DFT results

Calculations on the (1 1 0) cubic Zn4TeSe3 surface (P-43m) with HSE06, as a correction to r2SCAN+rVV10 yield a surface HSE06 ionization potential of 6.03 eV and an electron affinity χ of the lowest-energy surface calculated with HSE06 of 3.86 eV. With HSE06+D3, we obtain for cubic MgS (F-43m) a calculated smallest valence-to-conduction band separation at the same k-point of 4.73 eV, a crystal density of 2.14 g cm⁻³ and a decomposition energy (negative if stable) of 116 meV per atom. As measured, MgS (NaCl type, Fm-3m) has a density of 2.66 g/cm³. Calculations on ErAuAg4 (F-43m) with PET-OMat-S (machine-learned potential) (remark: not the ground state) yield a bulk modulus B_0 of 83 GPa. Calculations on NiV2O6 (P42/mnm) with r2SCAN+U shifted to the HSE06 gap yield a calculated absorption onset relative to the band gap of 0.10 eV, a threshold energy for direct absorption of 10 per micrometer of 1.90 eV, a direct contribution to the absorption coefficient at 589 nm of 18 per μm and a limiting efficiency of a 0.5-micrometre-thick solar cell based on the direct absorption spectrum of 28.1 %. Calculations on Zr on Sc's site in Y5ScN6 (C2/m) (in the growth that favours it most) with r2SCAN with HSE06 band edges (remark: further charges may be stable; Its formation energy is below zero at every Fermi level, so either the crystal takes up this defect in bulk, or a competing phase that would limit it isn't listed) yield a formation energy ΔE_f with the Fermi level at the center of the bandgap of -1.22 eV. With r2SCAN+rVV10, we obtain for a cubic VN(100)/hexagonal La(0001) junction a work of separation of 2.25 J m-2, a shortest distance across the interface of 2.48 Å and a contact potential difference of 0.38 eV. Calculations on tetragonal FePt2Cu (P4/mmm) with r2SCAN meta-GGA yield a normalized volume derivative of the magnetic moment, (V/M)(dM/dV) of 0.32 and a bulk modulus of elasticity of 220 GPa. Calculations on orthorhombic CaNiN2 (Ibam) with r2SCAN meta-GGA yield an enthalpy of formation of -0.5 eV atom⁻¹. Calculations on tetragonal CoPt5Cu4 (P4/mmm) with DFT (PBEsol) yield a transverse acoustic velocity v_T in polycrystalline form of 2.262 km/s and a θ_D^el of 319.9 K. With r2SCAN meta-GGA, we obtain for monoclinic Li2Sc2ZrS6 (C2/m) an enthalpy of formation of -2.0 eV atom⁻¹. Calculations on tetragonal Au4ZnBi (P4/mmm) with r2SCAN meta-GGA yield a mean net atomic charge of Au from Bader analysis of -0.30 e, a mean net atomic charge of Zn from Bader analysis of 0.71 e and a mean net atomic charge of Bi from Bader analysis of 0.48 e. With r2SCAN meta-GGA, we obtain for SrPt3Cu2 (P6/mmm) an electric field gradient V_zz at Sr of 2.59 ×10²¹ V/m², an EFG asymmetry parameter η at the Sr site of 0.00, a magnitude of e²qQ/h at the Sr site of 19.1 MHz, a highest Sr NQR frequency of 3.19 MHz, an electric field gradient V_zz at Cu of -5.69 ×10²¹ V/m² and an EFG asymmetry parameter η at the Cu site of 0.00. Calculations on tetragonal Ba4Ga4SnSe12 (P-421c) with r2SCAN+rVV10 yield an energy above the ground-state hull of 0.0 meV per atom, an atomization energy per atom of 4.11 eV atom⁻¹, a crystal density of 5.20 g cm⁻³ and a SOC-corrected formation energy of -1.393 eV atom⁻¹. In the lab, it shows a density of 5.221 g/cm³ (tetragonal, X-ray density). Calculations on ScSbS3 (P21/m) with r2SCAN+rVV10 yield a calculated energy band gap of 0.9 eV. Calculations on tetragonal La2ScPt4Si3 (P-4m2) with r2SCAN meta-GGA yield an electron occupation of the 5d subshell per lanthanum atom of 2.2, a barycentre of the filled part of the La 5d band referenced to the Fermi energy of -2.79 eV, an electron occupation of the 4f subshell per lanthanum atom of 0.2, a barycentre of the filled part of the La 4f band referenced to the Fermi energy of -2.34 eV, an electron occupation of the 3d subshell per scandium atom of 1.8 and a barycentre of the filled part of the Sc 3d band referenced to the Fermi energy of -2.69 eV. Calculations on Sc4RuPd2In (R-3m) with r2SCAN meta-GGA yield an average imaginary part of the interband relative permittivity (800–2500 nm) of 28.